Computed values

HSE06 gives Ge$_{11}$S$_2$ (Cmcm, orthorhombic) a mean atomic volume of 25.5 Å³ per atom.
r²SCAN with spin–orbit coupling predicts that ScMoFe$_4$ (F$\bar{4}$3m, cubic) has an orbital contribution to the Sc magnetic moment with spins oriented along the a axis of -0.004 μB, an orbital contribution to the Mo magnetic moment with spins oriented along the a axis of 0.049 μB and an orbital contribution to the Fe magnetic moment with spins oriented along the a axis of 0.039 μB.
PBEsol+DMFT at 600 K with U = 6.1 eV and a fixed double counting, paramagnetic gives FeNi$_5$ (C2/m, monoclinic) (u: 6.1, double counting: fixed, bands: pbesol, kelvin: 600) a paramagnetic DMFT band gap of 0.0 eV, a largest PM-state long-lived site magnetic moment along one axis calculated with DMFT of 2.48 μB and a largest DMFT instantaneous on-site magnetic moment (z component) of 2.74 μB.
isotropic Eliashberg theory in PBEsol gives ordered CaTa$_{0.75}$Nb$_{0.25}$N$_2$ (R$\bar{3}$m, rhombohedral) a superconducting T$_c$ within the isotropic approximation to Eliashberg theory of 11.9 K.
HSE06 with spin–orbit coupling predicts that p-type carriers in half-Heusler ThNiSn has a Seebeck coefficient at 300 K and a carrier concentration of 1e+18 cm⁻³ of 291 uV/K, a Seebeck coefficient at 300 K and a carrier concentration of 1e+19 cm⁻³ of 219 uV/K, a Seebeck coefficient at 300 K and a carrier concentration of 1e+20 cm⁻³ of 80 uV/K and a Seebeck coefficient at 300 K and a carrier concentration of 1e+21 cm⁻³ of 45 uV/K.
r2SCAN gives Ni$_4$Al$_3$Ge (R3, rhombohedral) an unscreened Drude plasma energy of 4.08 eV, a minimum unscreened plasma energy over polarizations of 4.02 eV, a position of the lowest plasmon resonance of 19.41 eV, an opaque-surface solar absorptance α$_{sol}$ of 47 %, a T$_{vis}$ of a 10 nm film of 22 % and a width of the photon-energy range with hyperbolic dispersion of 0.00 eV.
r2SCAN predicts that Mg$_2$MnTiN$_4$ (P2/m, monoclinic) has an elastic stiffness constant C$_{11}$ of 467 GPa, an elastic stiffness constant C$_{12}$ of 96.0 GPa, an elastic stiffness constant C$_{13}$ of 88.3 GPa, an elastic stiffness constant C$_{22}$ of 491 GPa, an elastic stiffness constant C$_{23}$ of 82.2 GPa and an elastic stiffness constant C$_{33}$ of 450 GPa.
r2SCAN gives Sc$_2$MnGa$_8$ (P4/mmm, tetragonal) a free-carrier plasma frequency of 4.46 eV, a Fermi velocity v$_F$ (rms) of 6.06 ×10⁵ m/s, a product of resistivity and mean free path of 16.5 ×10⁻¹⁶ Ω m², a ħω_p,min of 2.88 eV, a ħω_p (max) of 5.07 eV and a ρλ along the most favorable axis of 13.4 ×10⁻¹⁶ Ω m².
r²SCAN with HSE06 band edges gives Be on B's site in ScIn(BO3)2 (R-3) (in the growth that favours it most) (remark: further charges may be stable) an energy of defect formation with the Fermi level at the gap centre of 0.67 eV.
r2SCAN predicts that BaCuRuO$_5$ (P$\bar{1}$, triclinic) has an elastic stiffness constant C$_{44}$ of 51.7 GPa, an elastic stiffness constant C$_{55}$ of 64.3 GPa, an elastic stiffness constant C$_{66}$ of 49.3 GPa, an elastic stiffness constant C$_{14}$ of -4.4 GPa, an elastic stiffness constant C$_{15}$ of 35.5 GPa and an elastic stiffness constant C$_{16}$ of -29.5 GPa.
r²SCAN+rVV10 with HSE06 band edges gives arsenic replacing selenium in Ba$_2$P$_2$Se$_6$ (P2$_1$/c, monoclinic) (crystallographic site 4e, x/a = 0.33, y/b = 0.52, z/c = 0.26) a PL band width W(300 K) for electron capture by the 0 state of 0.36 eV.
r2SCAN predicts that RbGa(SeO4)2 (C2/m) has an E$_{hull}$ of 0.0 meV/atom, a cohesive energy (E$_{coh}$) of 3.85 eV atom⁻¹ and a calculated density of 3.99 g/cm3.